Computed values

formula & symmetry & theory & Mn spin moment [μB] \\
\hline
Heusler Rh2MnGe & Fm-3m & DFT (PBE) & 3.56 \\